Calculated properties

Calculations on ZrMnPt₂ [I4̄m2] with r²SCAN yield an energy above hull of 70 meV/atom, a cohesive energy of 5.98 eV/atom, a states at Fermi level of 0.36 per eV per atom, an unenhanced Sommerfeld coefficient of 3.36 mJ/(mol K²), a density of 13.61 g/cm³ and a formation energy with spin-orbit coupling of -0.895 eV/atom.
Calculations on La₂InSb₄ [P4̄m2] with r2SCAN+rVV10 yield an energy above hull of 18 meV/atom, a cohesive energy of 4.10 eV/atom, a states at Fermi level of 0.25 per eV per atom, an unenhanced Sommerfeld coefficient of 4.20 mJ/(mol K²), a density of 6.80 g/cm³ and a formation energy with spin-orbit coupling of -0.923 eV/atom.